DFT results

Ge2H8NO2P (space group P21/c) by HSE06+D3 -> computed band gap 4.45 eV
cubic Cs3(NH3)4F3 (space group I-43d) by DFT (r2SCAN) (remark: signs depend on the cell's orientation) -> d14 5.3 pC/N
CaMgF4 (space group C2/c), at 300 K by DFT (r2SCAN) -> phonon frequency at which cumulative κ_lat reaches 50% of the total 85 cm-1, phonon frequency at which cumulative κ_lat reaches 90% of the total 279 cm-1
monoclinic Sn2H2Cl4 (space group P21/c), biaxial ε_∥ = +1%, (001) plane by r2SCAN+rVV10 -> distance from chlorine to the furthest atom in its first coordination sphere 2.357 Å